DFT results

crystal & space group & system & theory & remark & result \\
\hline
Cu$_3$Cr$_2$F$_{17}$ & P-1, triclinic & - & r²SCAN+U+rVV10 & - & formation energy per atom -2.07 eV atom⁻¹ \\
Ti$_4$Pt$_4$Si$_3$Ge & P-43m, cubic & - & LDA & - & formation energy per atom -0.96 eV atom⁻¹ \\
Ca$_2$HfO$_4$ & Pbam, orthorhombic & Vac$_{\mathrm{Ca}}$ center & r²SCAN with HSE06 band edges & - & luminescence band width at 300 K for capture of an electron by the defect with charge -1 0.66 eV \\
CsNa$_3$Ga$_4$Sb$_{16}$ & Pm, monoclinic & temperature: 600, bands: hse06, carriers: electrons, doping: 19 & r²SCAN's bands fitted to HSE06's (with spin-orbit coupling) & - & HSE06+SOC band gap of the bands used 0.63 eV \\
Ge$_3$C & R-3m, rhombohedral & +1.6% biaxial strain in the (0001) plane & r²SCAN & - & out-of-plane strain normal to (0001) -0.500 % \\
Sr$_2$As$_2$O$_2$S$_3$ & C2/m, monoclinic & - & TASK & doubtful & reciprocal of the direction-averaged inverse hole effective mass 0.389 m₀ \\
melt-quenched amorphous gallium-germanium-arsenic-selenium (6 at.% Ga, 14 at.% Ge, 18 at.% As and 62 at.% Se) & - & - & r²SCAN+rVV10 & a learned potential made the glass & ion-clamped dielectric constant 7.14; static dielectric constant 11.1 \\
TlCo$_2$PaO$_6$ & Cmcm, orthorhombic & - & r²SCAN+U & - & magnetic moment 0.00 μ_B/atom \\
ZnMn2F6 & Pnnm & - & r²SCAN + spin-orbit coupling & - & magnetocrystalline anisotropy K 0.011 MJ/m³ \\
Sr4MgIn3 & R-3m & - & r²SCAN & - & shear modulus of elasticity 18.6 GPa; Young's modulus of elasticity 45.8 GPa; ν 0.23; crystal density 4.39 g/cc; B 28.3 GPa; universal anisotropic index 2.0 \\
Tl$_3$ClBr$_2$ & Immm, orthorhombic & - & GGA-PBEsol & - & lowest ω$_{opt}$(Γ) (< 0 if imaginary) 24.88 cm^-1; average high-frequency dielectric constant 5.146; direction-averaged n(0) 2.268 \\
Ba$_3$CaSe$_4$ & Cmmm, orthorhombic & at 600 K & r²SCAN+rVV10 & - & κ$_{ph}$ ∥ a 1.7 W/m·K; κ$_L$,b 1.6 W/m·K; c-axis phonon thermal conductivity k$_{ph}$ 1.8 W/m·K \\